First-principles data

compound; symmetry; theory; elastic constant (C11) [GPa]; elastic constant (C12) [GPa]; elastic constant (C13) [GPa]; elastic constant (C22) [GPa]; elastic constant (C23) [GPa]; elastic constant (C33) [GPa]
SrCaMgSbP; Cmc21; r2SCAN+rVV10 and r2SCAN; 99.1; 32.1; 30.4; 70.7; 24.2; 65.0